First-principles data

* RbNbS<sub>2</sub> (space group P-6m2, hexagonal), wavelength: 850, thickness: 1500, diameter: 20, bias: 2, gap: HSE06, bands: hse06: AMSET (on HSE06's bands) mobility of electrons in the photodiode 99.6 cm²/(V s), mobility of holes in the photodiode 124.6 cm²/(V s)
* MgHgTe<sub>2</sub> (space group I-42d, tetragonal), wavelength: 355, thickness: 2000, diameter: 80, bias: 5, gap: HSE06, bands: semilocal: AMSET (on r2SCAN's bands) mobility of electrons in the photodiode 239.0 cm²/(V s), mobility of holes in the photodiode 20.4 cm²/(V s)
* SrLaGaSnO<sub>6</sub> (space group P2<sub>1</sub>, monoclinic), wavelength: 248, thickness: 2000, diameter: 50, bias: 3, gap: HSE06, bands: semilocal, shift: 0.28: AMSET (on r2SCAN's bands) (remark: with an input set by hand) mobility of electrons in the photodiode 75.6 cm²/(V s), mobility of holes in the photodiode 5.3 cm²/(V s)
* HgCd2Te2Se (space group I-4m2), wavelength: 850, thickness: 600, diameter: 5, bias: 1.2, gap: HSE06, bands: hse06, hole mobility: 27: AMSET (on HSE06's bands) (remark: with an input set by hand) mobility of electrons in the photodiode 959.6 cm²/(V s)